Computed values

Within r2SCAN+rVV10, AsBaS4Tl (space group P2_1/m) (300 K) is found to have a lattice thermal conductivity of 0.48 W/(m K), an isotopically pure lattice thermal conductivity of 0.48 W/(m K), a lattice thermal conductivity in 100 nm grains of 0.41 W/(m K), a lattice thermal diffusivity of 0.34 mm²/s, an isochoric heat capacity of 1.39 MJ/(m³ K) and a heat capacity weighted anharmonic linewidth percent of frequency of 6.0.
In4Se3S (space group Pmn21) was studied in r2SCAN+rVV10 shifted to the HSE06 gap, where its theoretical onset above band gap equals 0.65 eV, its onset of direct absorption at 10 per μm equals 2.24 eV, its direct absorption at 589 nm equals 2.1 per μm and its efficiency of an ideal solar cell 0.5 μm thick by direct absorption equals 14.8 %.
In the lab, BMg3N3 (P63/mmc) shows a density of 2.4 g/cm³ (hexagonal, Mg3BN3(I), low-pressure phase, calculated from lattice parameters). BMg3N3 (space group P6_3/mmc) was studied in r2SCAN, where its energy above hull equals 16 meV/atom, its cohesive energy equals 4.71 eV/atom and its density equals 2.41 g/cm³.
GdGeTi (space group P4/nmm) was studied in r2SCAN, where its mean interband ε2 from 800 to 2500 nm equals 20.